We ran the study of a defect in HSE06 (on r²SCAN's structures) on a N vacancy in AlSrSiN₃ (P2₁) and found that its EC − ED (HSE06) is 1.39 eV, its acceptor transition level of the defect above the valence band maximum (HSE06) is 3.57 eV and its HSE06-calculated depth ΔE of the deepest defect level from the closer of Ec and Ev is 1.39 eV.
When H at an interstitial site in Be₃Ge₂SiAs₆ (Fdd2) is calculated with the study of a defect in HSE06 (with r²SCAN+rVV10's lattice and size correction), the EC − ED (HSE06) is 0.64 eV, the acceptor transition level of the defect above the valence band maximum (HSE06) is 0.78 eV, the HSE06-calculated depth ΔE of the deepest defect level from the closer of Ec and Ev is 0.64 eV and the formation energy of interstitial H⁺ at the valence band maximum (HSE06, relative to H₂ gas) is 1.44 eV.